## Pd6Au2In in #12
r2SCAN meta-GGA results
states at the Fermi level per eV per atom of its element (Pd 4d): 0.73
states at the Fermi level per eV per atom of its element (Au 5d): 0.16
states at the Fermi level per eV per atom of its element (In 5s): 0.12
states at the Fermi level per eV per atom of its element (In 5p): 0.17

## NbCoNiRh in #47
r2SCAN meta-GGA results
states at the Fermi level per eV per atom of its element (Nb 4d): 0.15
states at the Fermi level per eV per atom of its element (Co 3d): 0.53
states at the Fermi level per eV per atom of its element (Ni 3d): 0.24
states at the Fermi level per eV per atom of its element (Rh 4d): 0.21